monoclinic F5MgTi (C2/c, #15) by r2SCAN+U -> ΔE_hull 41 meV/atom, ρ_calc 3.14 g/cc